{"compound": "LiMnTe2", "space_group": "Fd-3m", "method": "r2SCAN", "shear modulus [GPa]": 18, "Young's modulus [GPa]": 47}